First-principles data

Crystal & Symmetry & Case & Method & Remark & Surface energy [J/m^2] \\
\hline
tetragonal Mn$_4$Co$_3$Ni(110) slab & No. 123 & slab thickness = 4.0 Å & HSE06 & doubtful: it includes the strain energy of another functional's geometry & 1.4 \\